tetragonal VBa2O4 [I4/mmm, No. 139] by r²SCAN => volume of the conventional unit cell 212.3 Å³, number of atoms in the cell 14
tetragonal NbTi2Ge2 [P4/mbm, No. 127] by r²SCAN => unit cell volume (Z = 2) 161.5 Å³